Simulation summary

TiTa3N4 (Pm-3m, no. 221), (221) surface plane, terminated by 2 Ta (out of Ta2N2) over TiTaN2; r²SCAN; WF: 4.64 eV
Ba3Al4O9 (P-1, no. 2), fluorine on the oxygen site, site 2i at 0.04 0.79 0.37, in the growth that favours it most; r2SCAN with HSE06 band edges (remark: further charges may be stable); formation energy with the Fermi level at midgap: -0.67 eV
YMgRhSi2 (C2/m); r²SCAN; elastic shear modulus: 52.6 GPa; Young's modulus of elasticity: 135 GPa; Poisson coefficient: 0.28; D_calc: 4.91 g/cm³; incompressibility K: 100 GPa; universal anisotropy factor AU: 0.44
Fe8Co4GaGe3 (P-43m); r²SCAN; B0: 180 GPa
La2ZnAs4 (I-4m2, no. 119); r²SCAN; net magnetic moment μ: 0.00 μB/atom
Sn(PO4)F (Pnma); r2SCAN+SOC; valence-band spin splitting Δv: 0.00 meV; valence-band spin-splitting coefficient α: 0.00 eV Å; spin splitting of the conduction band: 0.00 meV; SOC-induced spin-splitting parameter α (conduction band): 0.00 eV Å
Li2Ba2TcO6 (R-3m, no. 166); HSE; size of the largest magnetic moment inside any technetium atomic sphere: 0.55 μ_B
Sr2MnSnO6 (P4/mmm, no. 123); r2SCAN+U; hull distance: 62 meV per atom; D_calc: 6.04 g/cm³; formation enthalpy with spin-orbit coupling: -2.497 eV atom⁻¹
Ta2FeGa3 (P6_3/mmc, no. 194); r²SCAN; size of the spin moment per iron atom with spin-orbit interaction included: 2.28 μ_B
TbIr3B2 (P6/mmm, no. 191); r²SCAN; reflectance at 450 nm: 46 %; reflectance at 550 nm: 57 %; reflectance at 633 nm: 54 %; reflectance at 650 nm: 53 %
BiF3 (Cmcm); r²SCAN; hull distance: 10 meV per atom; crystal binding energy relative to isolated atoms: 3.83 eV atom⁻¹; D_calc: 8.11 g/cm³; formation enthalpy with spin-orbit coupling: -2.447 eV atom⁻¹; vs measured: BiF3 (phase not stated): cohesive energy 3.47 eV per atom (heats of formation), density 8.3 g/cm³, formation enthalpy -217.6 kcal/mol (298 K)
gamma-MoC (P-6m2), +2% biaxial strain in the (0001) plane, other dimensions held; PET-OMAD-S (machine-learned potential); lowest optical phonon frequency at Γ (imaginary shown as negative): 540.4 1/cm